Calculated properties

trigonal tin sesquiselenide (Sn2Se3) (space group P-3m1) by r2SCAN => unscreened plasma frequency 2.6 eV, rms Fermi velocity √⟨v_F²⟩ 0.47 ×10⁶ m/s, N(E_F) for both spins 0.31 per eV per atom, λ_ep 0.74, λ_tr 0.73, λ_tr-weighted median phonon energy 8.5 meV